Computed values

delta-AuSn, -1.2% isotropic strain within the (0001) plane; vdW-DF; lowest optical phonon at the zone centre (negative if imaginary): 51.34 cm⁻¹
Sr-Ag-Ga compound Sr2AgGa [Fm-3m]; DFT-PBEsol; lowest optical phonon at the zone centre (negative if imaginary): 59.56 cm⁻¹; electron-phonon coupling constant λ: 0.444; electrons' mean free path at 300 K: 4.764 nm